Compound & Space group & Functional & Result \\
\hline
Sn$_2$TaNbO$_7$ & Cm & GGA-PBEsol & unit cell volume (Z = 2) 304.0 Å³ \\
RbGdBeF$_6$ & P2$_1$/m & r²SCAN & unit cell volume 254.2 Å³; number of atoms in the cell 18; volume per atom 14.12 Å³ \\
Ca$_3$N$_{26}$ & P$\bar{1}$ & r²SCAN & unit cell volume 529.8 Å³; number of atoms in the cell 29 \\
Mg$_2$AgAuO$_4$ & Cmmm & r²SCAN & unit-cell volume 189.0 Å³; number of atoms in the cell 16 \\
MgCdCu$_4$O$_6$ & Pmm2 & DFT-LDA & cell volume 121.1 Å³; number of atoms in the cell 12; volume per atom 10.09 Å³ \\
SrPdF6 & R-3m & SevenNet-l3i5 (machine-learned potential) & unit cell volume (hexagonal axes) 332.7 Å³; number of formula units Z 3; volume per atom 13.86 Å³ \\
Cs$_3$Bi$_3$SeS$_5$ & Cm & PET-OMAD-S (machine-learned potential) & volume of the unit cell (24 atoms) 724.1 Å³ \\
Ti3F6Br4Cl2 & C2/m & PET-MAD-S 1.6+D3(BJ) (machine-learned potential) & cell volume (30 atoms) 713.5 Å³ \\
La$_2$Zn$_2$AsSbO$_2$ & P4mm & r²SCAN & unit-cell volume (Z = 1) 161.9 Å³ \\
Ni$_2$Cu$_2$Sn & I4mm & vdW-DF-cx & unit cell volume 131.3 Å³; number of atoms in the cell 10; volume per atom 13.13 Å³ \\
CsGaTe$_2$ & I4/mcm & r2SCAN+rVV10 & cell volume 583.2 Å³; number of formula units Z 4; volume per atom 36.45 Å³ \\
Pb$_2$HgZnS$_4$ & R3m & HSE & unit cell volume (hexagonal axes, 24 atoms) 683.1 Å³ \\
InCuO & C2/c & r²SCAN & conventional cell volume (24 atoms) 434.6 Å³ \\
LaLuTa2O8 & C2 & MACE-MPA-0 (machine-learned potential) & unit cell volume (Z = 2) 311.9 Å³ \\
Ge2BiSbTe5 & Cm & MACE-MPA-0 (machine-learned potential) & cell volume V (Z = 2) 596.7 Å³ \\
covellite CuS & P63/mmc & r²SCAN & volume of the unit cell 202.1 Å³; number of atoms in the cell 12; volume per atom 16.84 Å³ \\